Crystal	Symmetry	System	Functional	Result
amorphous Sb23Ge14Se63	-	-	a learned potential	density ρ 4.650 g cm⁻³; number density n 31.848 atoms/nm³
tetragonal Mn<sub>4</sub>Ca<sub>4</sub>P<sub>4</sub>CN<sub>3</sub>	#107	-	PBEsol	density ρ 4.254 g cm⁻³; avg. NN distance r<sub>NN</sub> 1.986 Å; length of lattice vector a 5.099 Å; unit-cell parameter c 16.75 Å; average nearest-neighbor distance at the 4-coordinate Mn site 2.246 Å
triclinic AlGa<sub>3</sub>CaSr<sub>3</sub>Li<sub>4</sub>N<sub>8</sub>	#2	-	r2SCAN	density ρ 4.45 g cm⁻³; ΔE vs. competing phases 25 meV/atom; E<sub>coh</sub> 4.06 eV atom⁻¹
monoclinic GaScO<sub>3</sub>	#12	no spin	r2SCAN	density ρ 4.59 g cm⁻³; E<sub>coh</sub> 6.05 eV atom⁻¹